First-principles data

* Ag7Zn [Fm-3m]: r²SCAN energy above hull 12 meV/atom, cohesive energy 2.70 eV/atom, states at Fermi level 0.29 per eV per atom, unenhanced Sommerfeld coefficient 5.52 mJ/(mol K²), density 10.08 g/cm³